First-principles data

CTiW in I4₁md, tetragonal
functional: HSE06 hybrid DFT
unit cell volume (Z = 8): 295.8 Å³
volume per atom: 12.33 Å³